formula  theory  calculated least direct gap by G0W0, before the exciton [eV]
jeppeite (potassium hexatitanate)  G0W0@r²SCAN  4.84